We ran r²SCAN on Nb2Cu3Zn (P63/mmc) and found that its interband ε2 (3 eV) is 14 and its interband ε2 (5 eV) is 6.7.
When the Zr-Pd-Pt compound Zr2Pd5Pt (Pbam) is calculated with r²SCAN, the interband ε2 (3 eV) is 20 and the interband ε2 (5 eV) is 8.5.
When the Sc-Pd-Pt compound Sc2Pd9Pt (P4/mmm) is calculated with r²SCAN, the interband ε2 (3 eV) is 19 and the interband ε2 (5 eV) is 6.7.
We ran r²SCAN on W2P3 (C2/m) and found that its interband ε2 (3 eV) is 13 and its interband ε2 (5 eV) is 15.
We ran r²SCAN on the Lu-Pt compound Lu2Pt (Pnma) and found that its interband ε2 (0.5 eV) is 73, its interband ε2 (0.75 eV) is 41, its interband ε2 (1 eV) is 24, its interband ε2 (1.25 eV) is 16, its interband ε2 (1.5 eV) is 14 and its interband ε2 (2 eV) is 18.
We ran r²SCAN on the Hf-Ni-Zn compound HfNiZn2 (Cmcm) and found that its interband ε2 (0.5 eV) is 76, its interband ε2 (0.75 eV) is 48, its interband ε2 (1 eV) is 31, its interband ε2 (1.25 eV) is 24, its interband ε2 (1.5 eV) is 22 and its interband ε2 (2 eV) is 20.
When CaSc2Ga3 (P4/mmm) is calculated with r²SCAN, the interband ε2 (0.5 eV) is 33, the interband ε2 (0.75 eV) is 40, the interband ε2 (1 eV) is 33, the interband ε2 (1.25 eV) is 36, the interband ε2 (1.5 eV) is 28 and the interband ε2 (2 eV) is 23.
When palladium zinc antimonide (Pd6ZnSb) (P4/mmm) is calculated with r²SCAN, the interband ε2 (0.5 eV) is 40, the interband ε2 (0.75 eV) is 44, the interband ε2 (1 eV) is 50, the interband ε2 (1.25 eV) is 47, the interband ε2 (1.5 eV) is 39 and the interband ε2 (2 eV) is 26.
When the Ta-Pt-Ga compound Ta6PtGa (Pm-3) is calculated with r²SCAN, the interband ε2 (3 eV) is 17 and the interband ε2 (5 eV) is 11.
We ran r²SCAN on the Ta-Fe-Ru compound TaFe2Ru (F-43m) and found that its interband ε2 (3 eV) is 17 and its interband ε2 (5 eV) is 13.
When the La-Al-Sn compound La2AlSn2 (Immm) is calculated with r²SCAN, the interband ε2 (3 eV) is 15 and the interband ε2 (5 eV) is 9.1.
When the Sr-Pt-Au compound SrPt5Au7 (Imm2) is calculated with r²SCAN, the interband ε2 (3 eV) is 11 and the interband ε2 (5 eV) is 5.8.
When hafnium iridium selenide (Hf6IrSe2) (P-62m) is calculated with r²SCAN, the interband ε2 (3 eV) is 15 and the interband ε2 (5 eV) is 11.
We ran r²SCAN on the Y-Ag-Ga-Al compound YAgGa2Al2 (P-3m1) and found that its interband ε2 (3 eV) is 22 and its interband ε2 (5 eV) is 7.1.
When the Cr-Ni-Rh compound Cr2NiRh2 (C2/m) is calculated with r²SCAN, the interband ε2 (0.5 eV) is 114, the interband ε2 (0.75 eV) is 87, the interband ε2 (1 eV) is 76, the interband ε2 (1.25 eV) is 66, the interband ε2 (1.5 eV) is 60 and the interband ε2 (2 eV) is 38.
When yttrium platinum selenide (Y4PtSe3) (I4/mmm) is calculated with r²SCAN, the interband ε2 (3 eV) is 8.1 and the interband ε2 (5 eV) is 6.1.
When the Cu-Ag compound Cu5Ag (Pmmm) is calculated with r²SCAN, the interband ε2 (0.5 eV) is 29, the interband ε2 (0.75 eV) is 6.7, the interband ε2 (1 eV) is 2.4, the interband ε2 (1.25 eV) is 1.2, the interband ε2 (1.5 eV) is 0.77 and the interband ε2 (2 eV) is 6.7.
When MnCo (Imma) is calculated with r²SCAN, the interband ε2 (3 eV) is 18 and the interband ε2 (5 eV) is 8.4.
When the Co-Ni-Rh compound Co2NiRh (I-4m2) is calculated with r²SCAN, the interband ε2 (3 eV) is 17 and the interband ε2 (5 eV) is 5.3.
We ran r²SCAN on La2MgNi4Si3 (P-4m2) and found that its interband ε2 (3 eV) is 10 and its interband ε2 (5 eV) is 9.2.
When the Ca-Y-Al compound CaY5Al4 (P4/mmm) is calculated with r²SCAN, the interband ε2 (0.5 eV) is 44, the interband ε2 (0.75 eV) is 46, the interband ε2 (1 eV) is 31, the interband ε2 (1.25 eV) is 30, the interband ε2 (1.5 eV) is 34 and the interband ε2 (2 eV) is 23.
We ran r²SCAN on the Ti-Co compound Ti5Co (Cmcm) and found that its interband ε2 (3 eV) is 20 and its interband ε2 (5 eV) is 7.3.
When strontium gold indium germanide (Sr3AuIn3Ge2) (P-62m) is calculated with r²SCAN, the interband ε2 (3 eV) is 14 and the interband ε2 (5 eV) is 4.3.
We ran r²SCAN on Sc2Pd3Cu3 (Pmmm) and found that its interband ε2 (3 eV) is 16 and its interband ε2 (5 eV) is 6.9.
When Hf3Ni8Cu (R3m) is calculated with r²SCAN, the interband ε2 (3 eV) is 14 and the interband ε2 (5 eV) is 8.2.
When Rh5ZnGa6 (Immm) is calculated with r²SCAN, the interband ε2 (3 eV) is 14 and the interband ε2 (5 eV) is 9.3.
We ran r²SCAN+rVV10 on PdSbSe4 (C2/m) and found that its interband ε2 (3 eV) is 13 and its interband ε2 (5 eV) is 8.5.
When barium calcium palladium arsenide (BaCaPd2As2) (P-3m1) is calculated with r²SCAN, the interband ε2 (0.5 eV) is 5.7, the interband ε2 (0.75 eV) is 12, the interband ε2 (1 eV) is 20, the interband ε2 (1.25 eV) is 5.0, the interband ε2 (1.5 eV) is 5.2 and the interband ε2 (2 eV) is 6.9.
When the Ti-V-Mn-Fe compound TiVMnFe (P4mm) is calculated with r²SCAN, the interband ε2 (3 eV) is 19 and the interband ε2 (5 eV) is 9.8.
When molybdenum antimonide (Mo5Sb4) (I4/m) is calculated with r²SCAN, the interband ε2 (3 eV) is 20 and the interband ε2 (5 eV) is 14.
We ran r²SCAN on Hf4Bi2SbAs (P-3m1) and found that its interband ε2 (3 eV) is 17 and its interband ε2 (5 eV) is 11.
We ran r²SCAN on V12IrSi3 (Pmmm) and found that its interband ε2 (3 eV) is 20 and its interband ε2 (5 eV) is 10.